First-principles data

Tl2Ge2Cl3Br3 in P-4m2 was studied in DFT-LDA, where its unit cell volume (10 atoms) equals 279.4 Å³.
Within GGA-PBEsol, Sr3NaSb2H in Immm is found to have a cell volume (Z = 2) of 401.4 Å³.
Within r2SCAN meta-GGA, Be13Ba in P4/mbm is found to have a unit cell volume (Z = 2) of 318.4 Å³ and a volume per atom of 11.37 Å³.
SnHgAg2Se4 in I222 was studied in r2SCAN+rVV10, where its cell volume (Z = 2) equals 413.6 Å³ and its volume per atom equals 25.85 Å³.